Simulation summary

| Crystal | Symmetry | Method | Result |
|---|---|---|---|
| As1 Cl1 Sr2 | R-3m | MACE-MPA-0 (machine-learned potential) | cell volume (hexagonal axes) 385.9 Å³; number of formula units Z 3 |
| Mn1 Pd8 | I4/mmm | SevenNet-0 (machine-learned potential) | unit cell volume (Z = 2) 274.8 Å³ |
| Ga1 Ta3 | Pm-3n | LDA | volume of the conventional unit cell 131.5 Å³; number of formula units Z 2 |
| Cd4HgS2Se3 | Cm | Stillinger-Weber (force field) | volume of the conventional unit cell 531.6 Å³; number of formula units Z 2 |
| Br6 In1 Rb1 Sn1 | P312 | optPBE-vdW | cell volume V (Z = 1) 350.3 Å³ |
| PbBeS2 | R-3m | MACE-MPA-0 (machine-learned potential) | unit cell volume (hexagonal axes) 225.2 Å³; number of atoms in the cell 12 |
| Ga2 I1 La2 | P6_3/mmc | r2SCAN+rVV10 | unit cell volume (Z = 2) 279.2 Å³; volume per atom 27.92 Å³ |
| B2 Co2 Cu1 Ho1 | Cmmm | r²SCAN | conventional cell volume 132.4 Å³; number of atoms in the cell 12 |
| C6 Si5 Sn1 | P31m | WC | unit cell volume 134.0 Å³; number of formula units Z 1; volume per atom 11.17 Å³ |
| ordered K0.5Na0.5NbO3 | R3 | SevenNet-0+D3(BJ) (machine-learned potential) | unit cell volume (hexagonal axes, 30 atoms) 424.3 Å³ |
| Ga1 Hf1 N1 | P3m1 | r²SCAN | cell volume 86.10 Å³; number of formula units Z 2 |
| ZrGe2 | Cmcm | r²SCAN | volume of the conventional unit cell (12 atoms) 219.1 Å³; volume per atom 18.26 Å³ |
| La3Pd4Ga2 | C2/m | r²SCAN | cell volume V (18 atoms) 400.0 Å³ |
| In1 Lu3 Pt2 Y2 | Cmcm | r²SCAN | volume of the conventional unit cell 777.9 Å³; number of formula units Z 4 |
| ordered GaP0.5Sb0.5 | P-4m2 | SCAN | unit cell volume 96.95 Å³; number of atoms in the cell 4; volume per atom 24.24 Å³ |
| InAuO | P4/mmm | AM05 | conventional cell volume 51.60 Å³; number of formula units Z 1; volume per atom 17.20 Å³ |
| Ag1 Na1 S1 | F-43m | LDA | volume of the unit cell (Z = 4) 227.3 Å³ |
| Al1 C3 Na1 Si2 | P6_3/mmc | r2SCAN+rVV10 | unit cell volume (14 atoms) 159.0 Å³; volume per atom 11.36 Å³ |
| Fe2Co2PtNi | P4mm | PBE | cell volume (Z = 1) 72.80 Å³; volume per atom 12.13 Å³ |
| N2 Sr1 Zr1 | R-3m | HSE06 | cell volume (hexagonal axes, 12 atoms) 173.5 Å³ |
| ZnBe2MoN4 | P-42m | r2SCANh | cell volume (8 atoms) 78.40 Å³ |
| Ti4In2CO | P-3m1 | MACE-MPA-0 (machine-learned potential) | unit cell volume 119.4 Å³; number of formula units Z 1 |
| Cu1 Fe2 Ti2 Zr1 | I4mm | LDA | unit cell volume 323.5 Å³; number of atoms in the cell 24 |
| Ac1 Br4 I2 La1 | Pm | r2SCAN+rVV10 | volume of the unit cell 278.4 Å³; number of formula units Z 1 |
| N6 Ta4 Ti1 V1 | P-6 | MACE-MPA-0 (machine-learned potential) | volume of the conventional unit cell (12 atoms) 128.0 Å³; volume per atom 10.66 Å³ |
| Ge1 Rh2 Sn6 | P-3m1 | r²SCAN | unit cell volume (Z = 8) 1763 Å³ |
| As1 Au1 La1 | P3m1 | r²SCAN | unit cell volume (Z = 1) 72.15 Å³; volume per atom 24.05 Å³ |
| Ti5Al2C3 MAX phase | - | r²SCAN | volume of the unit cell (hexagonal axes) 394.5 Å³; number of atoms in the cell 30 |
| SbAl2B2As5 | R3m | MACE-MPA-0 (machine-learned potential) | cell volume (hexagonal axes) 633.5 Å³; number of atoms in the cell 30 |
| Y4C3 | I-43d | r²SCAN | unit-cell volume 488.9 Å³; number of atoms in the cell 28 |
| Ni1 O4 Pd3 | P2/m | r2SCAN+U+rVV10 | cell volume V (Z = 1) 92.40 Å³ |
| C1 K4 N4 Si1 | C2/m | rMS-RPBEl | cell volume V (Z = 2) 444.1 Å³ |